DFT results

According to r2SCAN, AgP2 in C2/m has a real part of the dielectric function at 633 nm of 21 and an optical dielectric constant (imaginary part, 633 nm) of 15.
According to r2SCAN, orthorhombic NiBaAs$_2$ in Fmm2, orthorhombic has a real part of the dielectric function at 633 nm of 2.3 and an optical dielectric constant (imaginary part, 633 nm) of 8.5.
According to r2SCAN, tetragonal PdNiLa$_2$C in P4/mmm, tetragonal has a real part of the dielectric function at 633 nm of 2.8 and an optical dielectric constant (imaginary part, 633 nm) of 19.
According to r2SCAN, trigonal SnFe$_5$ in P$\bar{3}$m1, trigonal has a real part of the dielectric function at 633 nm of -4.0 and an optical dielectric constant (imaginary part, 633 nm) of 15.
According to r2SCAN, monoclinic Sn$_2$Ni$_2$La in P2$_1$/m, monoclinic has a real part of the dielectric function at 633 nm of -0.24 and an optical dielectric constant (imaginary part, 633 nm) of 12.
According to r2SCAN, tetragonal GaZn$_2$Ni$_3$ in P4/mmm, tetragonal has a real part of the dielectric function at 633 nm of -7.5 and an optical dielectric constant (imaginary part, 633 nm) of 13.
At the r2SCAN level, monoclinic Ti$_6$C$_5$O in C2/m, monoclinic shows a real part of the dielectric function at 633 nm of 8.7 and an optical dielectric constant (imaginary part, 633 nm) of 10.
According to r2SCAN, NiCu2 in Pnma has a real part of the dielectric function at 633 nm of -9.2 and an optical dielectric constant (imaginary part, 633 nm) of 18.